Calculated properties

BaSrYSbO6 in I-4 by PBEsol (remark: doubtful: two programs disagree under PBEsol) -> calculated band gap 3.84 eV
SmAu2Si2 in I4/mmm by r2SCAN -> bulk modulus 125 GPa
Mn8Si2B3 in Pmmn by r2SCAN -> net moment 0.00 μB/atom
ZnMoN2 in P63/mmc, holes by HSE06 + spin-orbit coupling -> Seebeck coefficient at 900 K (doping 1e+18 per cm³) 456 μV/K, Seebeck coefficient at 900 K (doping 1e+19 per cm³) 393 μV/K, Seebeck coefficient at 900 K (doping 1e+20 per cm³) 207 μV/K, Seebeck coefficient at 900 K (doping 1e+21 per cm³) 64 μV/K
CuScSe2 in C2/m, temperature: 300 K by r2SCAN -> frequency below which heat is carried (50%) 38 cm-1, frequency below which heat is carried (90%) 114 cm-1
CaLu2 in Fd-3m by r2SCAN -> unscreened plasma energy of free electrons 2.47 eV, lowest plasmon 11.51 eV, plasmonic quality −ε1/ε2 at 633 nm 0.51, sunlight absorbed by an opaque piece 40 %, daylight through a 10 nm film 34 %, mean interband ε2 from 800 to 2500 nm 30
tetragonal BaSrTi2O6(110) [perovskite (100)]/cubic Ba2MgWO6(100) interface by r²SCAN+rVV10 with HSE06 band edges -> valence offset (film less substrate) 0.485 eV, conduction offset (film less substrate) -0.499 eV
Li2LaScTe4 in P2/m by PET-MAD-S 1.6 (machine-learned potential) -> shear modulus (Hill average) 18.15 GPa, Young's modulus (Hill average) 46.28 GPa, Poisson's ratio (Hill average) 0.275, longitudinal speed of sound in a polycrystal 3.381 km/s, transverse speed of sound in a polycrystal 1.883 km/s, elastic Debye temperature 203.8 K
MnFe2B4 in Immm by r2SCAN -> interband ε2 (3 eV) 12, interband ε2 (5 eV) 8.0
V2MoSiO6 in P1 by r²SCAN+U shifted to the HSE06 gap -> calculated onset above band gap 0.18 eV, onset of direct absorption at 10 per μm 2.16 eV, direct absorption at 589 nm 7.0 per μm, efficiency of an ideal solar cell 0.5 μm thick by direct absorption 19.4 %
wolframite-type gallium tantalate, +1.2% biaxial strain parallel to (001) by evGW@r²SCAN -> calculated smallest direct gap 6.208 eV
C15H10O3 in Cc by r²SCAN+rVV10 -> electron density of states mass 7.5 m_e, effective density of conduction states at 300 K 5.1e+20 per cm³, distance to the next conduction band 0.00 eV, hole mass 6.0 m_e, hole density of states mass 6.4 m_e, effective density of valence states at 300 K 4.1e+20 per cm³
P63mc ZnO(11-20) on Cmcm Ta3N5(110) by r²SCAN+rVV10 -> work of separation 1.61 J/m², shortest distance across 1.97 Å, interface dipole 0.191 eV
BaSrIr2 in Pmc21 by LDA -> calculated band gap 0.00 eV
CsCrSnSe4 in Pm by r²SCAN+rVV10 -> energy above hull 0.0 meV/atom, cohesive energy 3.57 eV/atom, density 4.84 g/cm³, formation energy with spin-orbit coupling -0.884 eV/atom
Ca5CrN5 in C2/m by r2SCAN -> field gradient Vzz (Cr) 0.62 ×10²¹ V/m², field gradient's asymmetry (Cr) 0.97, quadrupole coupling size (Cr) 2.25 MHz, highest NQR line (Cr) 1.29 MHz